First-principles data

Formula	Symmetry	Case	Method	Remark	Result
wurtzite AlN	-	carbon–vacancy defect pair (C_N–V_Al)	PBE0	C_N–v_Al can rearrange into a lower defect; v_Al can rearrange into a lower defect	binding energy (positive if they attract) (C_N(-1) + v_Al(-1) → C_N–v_Al(-2)) 0.64 eV; binding energy (positive if they attract) (C_N(-1) + v_Al(-2) → C_N–v_Al(-3)) -0.13 eV
ScSi2	Cmcm	-	r2SCAN	-	net moment 0.00 μB/atom
Sc3Ga5O12	Ia-3d	Zr on Sc's site	r2SCAN with HSE06 band edges	further charges may be stable	zero phonon line (hole capture at charge 0) 4.64 eV; relaxation energy (hole capture at charge 0) 0.80 eV; mean phonon energy (hole capture at charge 0) 69 meV; lower bound on the Huang Rhys factor (hole capture at charge 0) 11.6; classical barrier to nonradiative capture (hole capture at charge 0) 4.58 eV; emission peak if radiative (hole capture at charge 0) 3.84 eV
Ca4AcIr	No. 87	-	r2SCAN	-	energy of formation -0.28 eV/atom
Ca2Ta2O7	No. 12	calcium monovacancy	HSE06	-	transition level above valence band (+4/+3) 0.26 eV; transition level below conduction band (+4/+3) 5.99 eV
CsTiPo2	No. 15	-	r2SCAN+rVV10	-	distance to the next valence band of its spin 0.01 eV
CaNiC2	Amm2	-	r2SCAN	without LO-TO splitting	top optical phonon 1533 cm-1
V5W11	No. 123	-	r2SCAN	metallic, and in good metals electrons carry most of the heat	bulk over shear modulus 2.46; longitudinal sound speed 5.28 km/s; transverse sound speed 2.71 km/s; mean sound speed 3.03 km/s; Debye temperature 366 K; minimum lattice thermal conductivity 0.98 W/(m K)